Simulation summary

LiPdGaF$_{6}$ (P-31c) was studied in r²SCAN, where its net magnetic moment equals 0.00 μB per formula unit.
Hf$_{2}$Ta$_{4}$C$_{5}$ (C2/m) was studied in r²SCAN, where its net magnetic moment equals 0.00 μB per formula unit.
Within r²SCAN, CaBiFeB$_{2}$O$_{7}$ (Cmm2) is found to have a net magnetic moment of 0.00 μB per formula unit.
FePd$_{7}$ (Fm-3m) was studied in HSE, where its net magnetic moment equals 5.94 μB per formula unit.